Computed values

PET-MAD-S 1.6 (machine-learned potential) predicts that MgPbSn2Te4 (space group P2/m) has a conventional cell volume (8 atoms) of 254.2 Å³.

PBEsol predicts that Re2N3F3 (space group C2) has a cell volume (16 atoms) of 202.0 Å³.

r2SCAN gives GaScN2 (space group P-4m2) a unit cell volume (4 atoms) of 51.60 Å³ and a volume per atom of 12.90 Å³.

PET-MAD-S 1.6 (machine-learned potential) predicts that CsSr2F5 (space group I4/mmm) has a cell volume (16 atoms) of 318.3 Å³.

PBEsol gives nickel antimonide (space group F-43m) a unit cell volume (Z = 4) of 177.3 Å³.

PBE+U predicts that Na2LiVO3 (space group Pnnm) has a volume of the conventional unit cell of 378.8 Å³ and a number of atoms in the cell of 28.

PBE+D3(BJ) gives NaPb3 (space group Pm-3m) a unit cell volume of 114.2 Å³ and a number of formula units Z of 1.

r2SCAN gives SrCa4Bi2O2 (space group Pmm2) a volume of the unit cell (Z = 1) of 227.1 Å³.